Simulation summary

- MgRh2B [#51]: DFT-r2SCAN Rh 4d PDOS at EF (states/eV/Rh atom) 0.40, B 2p PDOS at EF (states/eV/B atom) 0.16